Simulation summary

compound, symmetry, system, theory, remark, result
Be1 Cd1 Te2, "Pmn21, #31", negative charge carriers (e⁻), HSE06 + SOC, -, Seebeck coefficient at 600 K (doping 1e+18 per cm³) -505 μV/K; Seebeck coefficient at 600 K (doping 1e+19 per cm³) -311 μV/K; Seebeck coefficient at 600 K (doping 1e+20 per cm³) -148 μV/K; Seebeck coefficient at 600 K (doping 1e+21 per cm³) -80 μV/K
Ba1 Ca1 O1 Sb2 Sr2, "I4mm, #107", negative charge carriers (e⁻), HSE06 + SOC, -, Seebeck coefficient at 600 K (doping 1e+18 per cm³) -436 μV/K; Seebeck coefficient at 600 K (doping 1e+19 per cm³) -244 μV/K; Seebeck coefficient at 600 K (doping 1e+20 per cm³) -92 μV/K
Al1 In1 O3, "R-3, #148", hole transport, r²SCAN + SOC, -, Seebeck coefficient at 600 K (doping 1e+18 per cm³) 846 μV/K; Seebeck coefficient at 600 K (doping 1e+19 per cm³) 648 μV/K; Seebeck coefficient at 600 K (doping 1e+20 per cm³) 450 μV/K; Seebeck coefficient at 600 K (doping 1e+21 per cm³) 256 μV/K
Li2 Si1, "R-3m, #166", hole transport, HSE06 + SOC, -, Seebeck coefficient at 600 K (doping 1e+18 per cm³) -5 μV/K; Seebeck coefficient at 600 K (doping 1e+19 per cm³) -5 μV/K; Seebeck coefficient at 600 K (doping 1e+20 per cm³) -5 μV/K; Seebeck coefficient at 600 K (doping 1e+21 per cm³) -6 μV/K
Al1 Cu1 O8 S2, "C2/m, #12", negative charge carriers (e⁻), HSE06 + SOC, -, Seebeck coefficient at 600 K (doping 1e+18 per cm³) -520 μV/K; Seebeck coefficient at 600 K (doping 1e+19 per cm³) -324 μV/K; Seebeck coefficient at 600 K (doping 1e+20 per cm³) -144 μV/K
Ag2 Ba1 F2 Se2 Sr1, "P4mm, #99", hole transport, HSE06 + SOC, -, Seebeck coefficient at 600 K (doping 1e+18 per cm³) 620 μV/K; Seebeck coefficient at 600 K (doping 1e+19 per cm³) 423 μV/K; Seebeck coefficient at 600 K (doping 1e+20 per cm³) 234 μV/K; Seebeck coefficient at 600 K (doping 1e+21 per cm³) 96 μV/K
hexagonal tricopper phosphide, -, hole transport, r²SCAN + SOC, "The undoped crystal's own electrons and holes change the coefficient by 10 μV/K or more up to 10²¹ per cm³ at 300 K, up to 10²¹ at 600 K and up to 10²¹ at 900 K, and the second set's often at heavier doping and lower temperature too. Those values hang on the overlap, and on giving electrons and holes the same relaxation time. r2SCAN can close a real gap", Seebeck coefficient at 600 K (doping 1e+18 per cm³) 41 μV/K; Seebeck coefficient at 600 K (doping 1e+19 per cm³) 41 μV/K; Seebeck coefficient at 600 K (doping 1e+20 per cm³) 44 μV/K; Seebeck coefficient at 600 K (doping 1e+21 per cm³) 39 μV/K
In1 Si1 Te3, "P-31m, #162", negative charge carriers (e⁻), HSE06 + SOC, -, Seebeck coefficient at 600 K (doping 1e+18 per cm³) -561 μV/K; Seebeck coefficient at 600 K (doping 1e+19 per cm³) -364 μV/K; Seebeck coefficient at 600 K (doping 1e+20 per cm³) -180 μV/K; Seebeck coefficient at 600 K (doping 1e+21 per cm³) -60 μV/K